DFT results

DFT-r2SCAN predicts that SrAg$_{5}$Cd in I$\bar{4}$m2, #119 has a unit cell volume of 291.9 Å³ and a number of formula units Z of 2.

DFT-PBE predicts that AuCd-type MoIr has a unit cell volume (Z = 2) of 59.84 Å³ and a volume per atom of 14.96 Å³.

r2SCAN+D3(BJ) predicts that AgGaGeSe$_{4}$ in I$\bar{4}$, #82 has a unit cell volume of 347.8 Å³ and a number of formula units Z of 2.

r2SCAN+rVV10 gives Sr5Al2Sb6 in Pbam a conventional cell volume of 846.6 Å³ and a number of formula units Z of 2.